Q: What does r2SCAN+SOC give for ordered Mo₁.₅W₁.₅Pt (C2)?
A: The N(E) within ~0.4 eV of E_F is 0.749 states/eV per atom.

Task: estimate the GGA-PBEsol result for NbVO₄ (Pmc2₁).
Answer: N(E) within ~0.4 eV of E_F 0.552 states/eV per atom, spin polarization near the Fermi level 77.96 %, isotropic shear modulus μ (Hill approximation) 23.50 GPa, E_VRH 63.25 GPa, largest local spin magnetic moment μ_spin 1.359 μB and Voigt-Reuss-Hill Poisson ratio ν_VRH 0.346

Task: estimate the r2SCAN+SOC result for Ge(W) in WAl₁₂ (Im-3) (1 out of 4).
Answer: N(E) within ~0.4 eV of E_F 0.303 states/eV per atom

Q: What does r²SCAN give for In(Sn) in Pd₅Sn₂ (C2/c) (1 out of 8)?
A: The N(E) within ~0.4 eV of E_F is 0.359 states/eV per atom.

Task: estimate the r2SCAN+D3(BJ)-ATM result for Ti₃Zn₂CuGa₆ (C2/m).
Answer: N(E) within ~0.4 eV of E_F 0.300 states/eV per atom

Task: estimate the HSE06 result for Ca₂AgZn₄Ge₃ (P-4m2).
Answer: N(E) within ~0.4 eV of E_F 0.217 states/eV per atom

Q: What does GGA-PBEsol give for Ga₃BN₂P₂ (P3m1)?
A: The N(E) within ~0.4 eV of E_F is 0.071 states/eV per atom.

Task: estimate the r²SCAN result for Eu(Ba) in BaLaTe₂ (R3m) (1 out of 7).
Answer: N(E) within ~0.4 eV of E_F 0.567 states/eV per atom, spin polarization near the Fermi level 10.03 %, total spin magnetic moment of the cell 7.502 μB and largest local spin magnetic moment μ_spin 6.605 μB